Calculated properties

[PBEsol] Zn₃Pt₂SrBa [Cm]: cell volume = 306.6 Å³, number of formula units Z = 2
[LDA] ScLa₂Ge₂ [Immm]: unit cell volume (10 atoms) = 249.6 Å³
[MEAM (force field)] D03 Co₃Fe: unit cell volume (Z = 4) = 180.6 Å³, volume per atom = 11.29 Å³
[r2SCAN] Pd₄Te [Fdd2]: conventional cell volume (40 atoms) = 662.4 Å³
[r2SCAN] Al₃CuO₆ [Pna2₁]: volume of the conventional unit cell (Z = 4) = 368.4 Å³
[r²SCAN+rVV10] Hg2Br2ClF [Cm]: volume of the unit cell = 313.4 Å³, number of atoms in the cell = 12
[r2SCAN] In₅GaAs₃Sb₃ [Pmm2]: unit cell volume (12 atoms) = 368.9 Å³, volume per atom = 30.74 Å³
[LDA] NiSi [P4/mmm]: volume of the unit cell (Z = 1) = 21.44 Å³, volume per atom = 10.72 Å³
[PBE] ZnCdSeTe [P3m1]: conventional cell volume (4 atoms) = 117.1 Å³
[r2SCAN] ThRh3C [Pm-3m]: unit cell volume (Z = 1) = 76.50 Å³, volume per atom = 15.30 Å³
[r²SCAN+U] PbCu2MnCl6 [R-3]: volume of the conventional unit cell (hexagonal axes) = 728.4 Å³, number of formula units Z = 3
[r2SCAN] V₄SnO₁₂ [C2/c]: volume of the conventional unit cell (Z = 4) = 820.8 Å³, volume per atom = 12.07 Å³
[r2SCAN] Ti₁₈BC₁₅ [C2/m]: cell volume V = 738.5 Å³, number of atoms in the cell = 68, volume per atom = 10.86 Å³
[HSE06] SnHg2Cd2S5 [Imm2]: unit-cell volume (20 atoms) = 544.9 Å³
[PBEsol] PbVS₂ [P6₃/mmc]: conventional cell volume (8 atoms) = 155.9 Å³
[PET-MAD-S 1.6 (machine-learned potential)] InAlZn₂Ag₂Se₆ [P1]: unit cell volume (12 atoms) = 300.3 Å³, volume per atom = 25.02 Å³
[PBE] W₃GeSi₅ [Imm2]: unit cell volume = 251.9 Å³, number of formula units Z = 2
[PBE] InGaP2 [P3m1]: cell volume = 94.38 Å³, number of atoms in the cell = 4, volume per atom = 23.59 Å³
[r²SCAN+U+rVV10] TiMnBr₄ [P-3m1]: unit-cell volume (Z = 1) = 161.9 Å³
[r2SCAN] Al₃ScC₃ [P6₃/mmc]: cell volume = 162.1 Å³, number of atoms in the cell = 14, volume per atom = 11.58 Å³
[LDA] Ta₃YO₉ [P2₁/m]: cell volume = 310.7 Å³, number of atoms in the cell = 26, volume per atom = 11.95 Å³
[r2SCAN] PtRhMo₂ [Pmmm]: cell volume (4 atoms) = 59.26 Å³
[r2SCAN] Mg₄Si₃GeN₈ [P1]: unit cell volume (16 atoms) = 173.7 Å³, volume per atom = 10.85 Å³
[PBEsol] Pt₂Ta₃ [Fmmm] (remark: doubtful: it relaxed to a cell whose proportions differ from the given one's by over 8%): cell volume (20 atoms) = 333.2 Å³
[PBEsol] SnInAg₃AuNi₆ [P3m1]: unit cell volume (Z = 1) = 186.7 Å³
[r²SCAN+U] K2WBr6 [P21/c]: unit-cell volume (18 atoms) = 592.2 Å³
[r²SCAN+rVV10] Li2PdPt [Pnma]: volume of the unit cell = 215.4 Å³, number of atoms in the cell = 16, volume per atom = 13.46 Å³
[HSE06] BeCdSi₂N₄ [I-4]: unit cell volume = 160.6 Å³, number of formula units Z = 2
[HSE06] AlHgAg₂Sc₄ [R-3m]: unit-cell volume (hexagonal axes, Z = 3) = 491.1 Å³
[LDA] InHg₇S₆Cl₅ [P-1]: cell volume (Z = 2) = 899.8 Å³
[AM05] Mo3W3Pt2 [R32]: cell volume V (hexagonal axes, 24 atoms) = 364.6 Å³
[PBEsol] ordered PtGe₀.₅Si₀.₅ [Pmma]: unit cell volume = 120.3 Å³, number of atoms in the cell = 8, volume per atom = 15.03 Å³